* Au2ZrP2 in P-3m1: r²SCAN volume of the unit cell 92.12 Å³, number of atoms in the cell 5
* Hf5Os6Ga2 in I4/mmm, No. 139: GGA-PBEsol volume of the unit cell (Z = 2) 419.1 Å³, volume per atom 16.12 Å³